Calculated properties

TaLiO₃(011) (space group Pnma), outermost layer O, subsurface a half-occupied layer of Li and TaO
functional: DFT (r2SCAN)
E_surf: 0.75 J m⁻²

Zr2S2TeSe (space group Pmc21)
functional: r2SCAN+D3(BJ)
heat of formation: -1.57 eV atom⁻¹

non-crystalline Zr–Ti–Ga–Al–O (16.9 at.% Zr, 7.4 at.% Ti, 5.6 at.% Ga, 5.3 at.% Al and 64.9 at.% O)
functional: r2SCAN with HSE06's shift
remark: a learned potential made the glass
computed Tauc band gap: 4.354 eV
refractive index n at λ = 633 nm: 2.115

wurtzite-derived Mg2SbN3 (space group Cmc21), C on N's site, site 4a at 0 0.35 0.88, in equilibrium with the phases into which the crystal would decompose
functional: r2SCAN with HSE06 band edges
remark: further charges may be stable
formation energy with the Fermi level at midgap: 4.66 eV

crystalline HfScN₂ on top of a-HfO₂
functional: DFT (r2SCAN)
remark: a learned potential made the glass
vacuum work function of the electrode cleaved from the insulator: 2.081 eV
work of adhesion W_ad for rigid separation: 2.182 J m⁻²

Li₃P₇ (space group P2₁2₁2₁)
functional: DFT (r2SCAN)
band center of the strongest IR absorption: 301 cm-1
band strength A of the most intense IR absorption: 311 km/mol
ΣI_IR: 2577 km/mol
highest polar LO phonon frequency: 485 cm-1

CeVO3 (space group P21/c)
functional: r2SCAN+U
net magnetic moment μ: 0.20 μB/atom

ZrSiO4 (space group I41/amd), Cl on O's site
functional: r2SCAN with HSE06 band edges
zero-phonon transition energy for hole capture by the q = -1 defect: 4.70 eV
relaxation energy E_rel (hole capture, initial charge -1): 1.60 eV
average phonon energy ⟨ħω⟩ for hole trapping at a defect of charge -1: 82 meV
HR factor S, lower limit (h⁺ capture, charge state -1): 19.6
classical barrier height E_b for nonradiative h⁺ capture at q = -1: 1.50 eV
photoluminescence peak energy for radiative recombination of a valence-band hole with the defect in charge state -1: 3.10 eV

TcTlH₂Br₈ (space group C2/m)
functional: hybrid DFT (HSE06)
computed lowest direct bandgap: 1.05 eV

Sn₄Ti₆Hf (space group R3̄m)
functional: DFT (r2SCAN)
heat of formation: -0.40 eV atom⁻¹

Ag₂IrSr₈ (space group C2/m)
functional: r2SCAN+rVV10
net magnetic moment μ: 0.06 μB/atom

ErBaCsO₃ (space group Cmcm)
functional: DFT (r2SCAN)
average electron effective mass: 0.39 m₀

Ba₄SI₄ (space group C2/m)
functional: r2SCAN+rVV10
EFG tensor eigenvalue V_zz for S: -0.19 ×10²¹ V/m²
S quadrupolar asymmetry parameter η_Q: 0.08
S NQCC (absolute value): 0.324 MHz
max. NQR freq. (S): 0.162 MHz

Na4AuH3 (space group Fmmm)
functional: r2SCAN50
computed E_g^dir: 3.761 eV

ZnRhY₂(101) (space group P2₁/m)
functional: DFT (r2SCAN)
workfunction: 3.11 eV

PaLi₄O₅ (space group I4/m)
functional: DFT (r2SCAN)
net magnetic moment μ: 0.10 μB/atom

ScNi4Cd (space group F-43m), on the lattice of ScNi4Zn
functional: DFT (PBEsol)
resistivity ρ at 300 K: 11.0 uOhm cm

Ni₃Cs₂S₄ (space group Fmmm)
functional: DFT (r2SCAN)
cesium 5p occupation number per atom: 6.0
centroid of the occupied Cs 5p PDOS (E_VBM = 0): -8.97 eV
nickel 3d occupation number per atom: 8.7
centroid of the occupied Ni 3d PDOS (E_VBM = 0): -1.45 eV
sulfur 3p occupation number per atom: 4.8
centroid of the occupied S 3p PDOS (E_VBM = 0): -3.61 eV

LaSb₅O₁₂ (space group R3̄m), at a temperature of 600 K
functional: DFT (r2SCAN)
force from third-order IFCs as % of that from second-order IFCs at classical thermal displacements: 21
percentage of the inverse lifetime of heat-carrying phonons due to four-phonon collisions: 7
wave-like tunneling share of κ_L in percent: 16

Rh₃MnS₄ (space group P4̄3m)
functional: DFT (r2SCAN)
computed electronic band gap: 0.00 eV

ZrInCuTe₃ (space group P2₁/m)
functional: r2SCAN+rVV10
elastic tensor component C44: 20.5 GPa
elastic tensor component C55: 15.4 GPa
elastic tensor component C66: 15.6 GPa
elastic tensor component C15: -1.6 GPa
elastic tensor component C25: -1.4 GPa
elastic tensor component C35: 15.1 GPa

Mg₄S₂SeTe (space group P4/mmm)
functional: rSCAN
computed E_g^dir: 2.297 eV

Ni₃₆Zn₃CdO₄₀ (space group P1̄)
functional: hybrid DFT (HSE06)
crystallographic density D_x: 6.87 g/cm^3
E_compound − E_competing phases: 23 meV/atom

BiInPd₄Mn₂ (space group R3̄m)
functional: DFT (PBEsol)
mean atomic volume: 16.5 A^3/atom

Pd₄Sr₂AsP₃ (space group P4̄m2)
functional: DFT (r2SCAN)
heat of formation: -0.84 eV atom⁻¹

Sr₂H₄SeS₃ (space group Cm), under uniaxial strain of -2% in the [001] direction
functional: HSE06+D3(BJ)
lowest zone-center optical phonon frequency (negative if imaginary): 20.09 cm-1

Zn₂LiKBr₆ (space group C2/c)
functional: r2SCAN+rVV10
E_above_hull: 52 meV/atom
cohesive energy per atom: 2.79 eV atom⁻¹
crystallographic density D_x: 3.56 g/cm^3

InNi₄Mg₃ (space group P4/mmm)
functional: DFT (r2SCAN)
real part of the dielectric function at 633 nm: -6.0
imaginary permittivity ε″ at 633 nm: 11

Sn₃Ir₂RuMg₃ (space group P6̄2m)
functional: DFT (r2SCAN)
modulus of rigidity (G): 53.2 GPa
Young modulus: 140 GPa
lateral contraction ratio ν: 0.32
crystallographic density D_x: 9.47 g/cm^3
bulk modulus B: 123 GPa
elastic anisotropy (universal index): 0.15

AlInZn₃S₆ (space group R3)
functional: PET-OMat-S (machine-learned potential)
bulk modulus B_0: 43 GPa

GeTe2 (space group I-42d)
functional: r2SCAN+rVV10
NN Ge–Te separation: 2.60 Å

CdBaPF (space group P4/nmm)
functional: DFT (r2SCAN)
u_rms,∥c(Ba, 298 K): 0.102 Å
root-mean-square displacement of barium perpendicular to the c axis at 298 K: 0.098 Å
u_rms,∥c(Cd, 298 K): 0.118 Å
root-mean-square displacement of cadmium perpendicular to the c axis at 298 K: 0.100 Å
u_rms,∥c(P, 298 K): 0.102 Å
root-mean-square displacement of phosphorus perpendicular to the c axis at 298 K: 0.096 Å